* tetragonal La₂SbO (P4/nmm, #129): r²SCAN with the coupling to phonons linear specific heat coefficient at the r2SCAN level 7.64 mJ/(mol K²)
* TbOsB2 (Pnma): r²SCAN with the coupling to phonons linear specific heat coefficient at the r2SCAN level 5.28 mJ/(mol K²)
* Tc2Ge (I4/mmm): r²SCAN with the coupling to phonons linear specific heat coefficient at the r2SCAN level 5.48 mJ/(mol K²)
* rhombohedral Y₃Pd₄ (R3̄, #148): r²SCAN with the coupling to phonons linear specific heat coefficient at the r2SCAN level 7.52 mJ/(mol K²)